ZrPt$_{2}$Cu in I4/mmm | HSE06 | min. optical phonon freq. at Γ (imag. as negative): 117.7 cm-1
rocksaline MgMoN$_{2}$, +2% uniaxial strain along [0001] | r2SCAN | min. optical phonon freq. at Γ (imag. as negative): 116.6 cm-1 | average high-frequency dielectric constant: 11.02 | polarization-averaged long-wavelength refractive index: 3.319
Sr$_{2}$Y$_{2}$LiAgSe$_{6}$ in Amm2 | r2SCAN | min. optical phonon freq. at Γ (imag. as negative): 40.71 cm-1
Mn$_{3}$Fe$_{2}$Ni in I4/mmm | SevenNet-l3i5 (machine-learned potential) | min. optical phonon freq. at Γ (imag. as negative): 54.73 cm-1
Be2Zn3SSe4 in R3m, at 2 GPa | r2SCAN | min. optical phonon freq. at Γ (imag. as negative): 42.86 cm-1 | average high-frequency dielectric constant: 5.861 | polarization-averaged long-wavelength refractive index: 2.421 | double refraction (n$_{e}$ − n$_{o}$): 0.018
As$_{4}$Se$_{5}$ in P2$_{1}$/m, on the lattice of As4S5 | rVV10 | min. optical phonon freq. at Γ (imag. as negative): 16.34 cm-1
Rb$_{2}$TlI$_{3}$ in Immm | HSE06 | min. optical phonon freq. at Γ (imag. as negative): 17.84 cm-1
Rb$_{3}$SO$_{4}$F in P$\bar{4}$3m | SevenNet-l3i5 (machine-learned potential) | min. optical phonon freq. at Γ (imag. as negative): 31.71 cm-1
SnGeSi$_{6}$ in Pmm2, at 3 GPa | r2SCAN | min. optical phonon freq. at Γ (imag. as negative): 74.52 cm-1
Lu2CuO4 in Cmce, on the lattice of La2CuO4 | PBEsol | min. optical phonon freq. at Γ (imag. as negative): -190.2 cm-1
Ti$_{2}$RuCu in Fm$\bar{3}$m | PBEsol | min. optical phonon freq. at Γ (imag. as negative): 142.7 cm-1 | electron-phonon coupling strength λ: 0.388 | mean free path of electrons at 300 K: 3.800 nm
HHgOF in Pnma | PBEsol (remark: doubtful: two programs disagree under PBEsol) | min. optical phonon freq. at Γ (imag. as negative): -96.02 cm-1
HgCN2 in R-3m | vdW-DF2 | min. optical phonon freq. at Γ (imag. as negative): 127.1 cm-1
Lu3As2S in P-3m1 | PBEsol | min. optical phonon freq. at Γ (imag. as negative): 78.99 cm-1 | phonon-limited in-plane resistivity ρ$_{ab}$ at 300 K: 17.62 μΩ cm | phonon-limited electrical resistivity ρ$_{c}$ at 300 K: 20.79 μΩ cm | electron-phonon coupling strength λ: 0.268 | mean free path of electrons at 300 K: 11.34 nm
Nb$_{8}$V in I4/mmm | r2SCAN | min. optical phonon freq. at Γ (imag. as negative): 112.5 cm-1
SrCaMgSe$_{3}$ in C2/c | r2SCAN | min. optical phonon freq. at Γ (imag. as negative): -68.53 cm-1